First-principles data

rhombohedral InGaTe2 (R-3m) by vdW-DF-cx => unit cell volume (hexagonal axes) 337.5 Å³, number of formula units Z 3
orthorhombic TaSb2VO10 (Amm2) by GGA-PBEsol => volume of the conventional unit cell (28 atoms) 445.3 Å³
PtNi2 (Immm) by SevenNet-l3i5 (machine-learned potential) => unit cell volume (6 atoms) 75.70 Å³, volume per atom 12.62 Å³
tetragonal LaSn (I41/amd) by r²SCAN => unit cell volume (16 atoms) 517.8 Å³
trigonal ScInGa2O6 (P-3m1) by GGA-PBE => cell volume 117.7 Å³, number of formula units Z 1, volume per atom 11.77 Å³
monoclinic HfMoO5 (C2/m) by r²SCAN => cell volume 401.0 Å³, number of atoms in the cell 28
monoclinic La4Fe4Si5Ge3 (Cm) by r²SCAN => volume of the unit cell 586.2 Å³, number of atoms in the cell 32
orthorhombic Sc3RuCu2 (Cmmm) by r²SCAN => volume of the conventional unit cell (Z = 4) 402.2 Å³
Be7Ni8Cr14Sn2O40 (P1) by r²SCAN => unit cell volume 687.3 Å³, number of formula units Z 1
orthorhombic VMo5 (Cmmm) by r²SCAN+rVV10 => cell volume V 181.4 Å³, number of atoms in the cell 12, volume per atom 15.11 Å³
W2Ge (Cmcm) by r²SCAN => volume of the conventional unit cell (Z = 4) 202.0 Å³
L11 CuPt (R-3m) by EAM (force field) => volume of the unit cell (hexagonal axes, Z = 3) 76.86 Å³
trigonal CdMg5S5Se (P3m1) by vdW-DF3-opt2 => volume of the conventional unit cell (Z = 1) 284.9 Å³
tetragonal LaIrAl6 (P4/mmm) by PET-MAD-S 1.6 (machine-learned potential) => conventional cell volume (8 atoms) 154.8 Å³, volume per atom 19.35 Å³
tetragonal Ba3CaAg4Se2Te2F4 (I4mm) by GGA-PBEsol => volume of the unit cell 704.5 Å³, number of formula units Z 2
monoclinic Ag2CuGaF6 (C2/m) by r²SCAN+D4 => volume of the unit cell (20 atoms) 266.1 Å³
orthorhombic K2OsO2Br2Cl2 (Fmmm) by MS0 => unit cell volume 932.5 Å³, number of formula units Z 4, volume per atom 25.90 Å³
rhombohedral Mn3Fe2Co2 (R3m) by GGA-PBEsol => unit cell volume (hexagonal axes) 211.2 Å³, number of formula units Z 3
full-Heusler Ru2TaAl by r²SCAN => volume of the conventional unit cell 232.2 Å³, number of formula units Z 4, volume per atom 14.51 Å³
orthorhombic plumbous oxide (Pmn21) by rev-vdW-DF2 => unit-cell volume 76.27 Å³, number of formula units Z 2, volume per atom 19.07 Å³
rhombohedral Ba2LaSbO6 (R-3) by r²SCAN => cell volume V (hexagonal axes, Z = 3) 484.8 Å³
tetragonal ScRuPtSn (I-4m2) by r²SCAN => unit cell volume 134.1 Å³, number of formula units Z 2, volume per atom 16.76 Å³
Ti4NiGaN2 (P-6m2) by BEEF-vdW => cell volume V 100.9 Å³, number of formula units Z 1
triclinic VMoNi10 (P-1) by HISS => conventional cell volume (Z = 1) 128.8 Å³, volume per atom 10.74 Å³
rosiaite-type manganese(II) antimonate by r²SCAN => unit cell volume (9 atoms) 109.4 Å³, volume per atom 12.15 Å³
orthorhombic ZrScPb2 (Pmmm) by PET-OMat-S (machine-learned potential) => unit cell volume 97.62 Å³, number of formula units Z 1
trigonal La3In2Ga (P-3m1) by r²SCAN => conventional cell volume (Z = 1) 177.9 Å³, volume per atom 29.64 Å³
Mo3VS8 (Cmcm) by rVV10 => cell volume V 876.3 Å³, number of atoms in the cell 48
monoclinic BiSbTe3 (C2/m) by PET-MAD-S 1.6+D3(BJ) (machine-learned potential) => cell volume V 680.6 Å³, number of formula units Z 4
tetragonal HfTiPdAu (P4mm) by r²SCAN => conventional cell volume 69.84 Å³, number of formula units Z 1, volume per atom 17.46 Å³
monoclinic KYSe2 (C2/m) by r²SCAN => cell volume (Z = 2) 235.9 Å³
CdI2-type titanium(IV) telluride by r²SCAN+D3(BJ)-ATM => unit cell volume 81.83 Å³, number of atoms in the cell 3, volume per atom 27.28 Å³